Calculated properties

compound	symmetry	functional	real part of the dielectric constant at a wavelength of 633 nm	ε_2 at 633 nm
CuAg2ZnGa	Imm2	r2SCAN	-14	15
tetragonal intermetallic V₂WAl	P4/mmm	r2SCAN	6.5	35
Y6Ni2Ru	Immm	r2SCAN	-0.57	22
orthorhombic intermetallic Pd₅Ga₂Al	Pbam	r2SCAN	-7.4	17
tetragonal intermetallic CaPdBi₂	P4/nmm	r2SCAN+rVV10	-12	8.6
monoclinic Hf₂ZnSb (hafnium zinc antimonide)	P2₁/m	r2SCAN	5.8	16
hexagonal intermetallic Tc₃Pt	P6₃/mmc	r2SCAN	16	45
hexagonal HfTaCAs	P6̄m2	r2SCAN	-1.4	21
tetragonal YFeSb₂ (yttrium iron antimonide)	P4/nmm	r2SCAN	1.7	15
monoclinic intermetallic Li₃Sn₂	P2₁/m	r2SCAN	-1.2	18
cubic intermetallic Ti₂MnFe	Fm3̄m	r2SCAN	2.0	16
tetragonal intermetallic BaLa₂Ag	P4mm	r2SCAN	-8.4	15
tetragonal intermetallic Ti₅TaSn₂	P4̄m2	r2SCAN	-0.69	23
trigonal Y₂ScS₃ (yttrium scandium sulfide)	P3̄m1	r2SCAN	-7.1	2.0
tetragonal intermetallic Y₃Ru₂Ir	P4/mmm	r2SCAN	-2.8	11
Sr2Cu3Zn2	C2/m	r2SCAN	-8.0	8.0
CaLa2Au3	Cmmm	r2SCAN	-7.2	13
trigonal intermetallic Ag₂Ga₇	P3̄1m	r2SCAN	-37	29
tetragonal CaIrAs (calcium iridium arsenide)	I4₁md	r2SCAN	-0.12	12
tetragonal Ca₂Cu₄GeSb₃	P4̄m2	r2SCAN	7.2	11
Th3P4-type Nd₃S₄	-	r2SCAN	4.0	3.6
Y4AuGaO	Cmcm	r2SCAN	0.23	20
CaInSb	I4/mmm	r2SCAN+rVV10	-7.7	25
orthorhombic intermetallic Ti₂TaAl	Cmcm	r2SCAN	2.8	22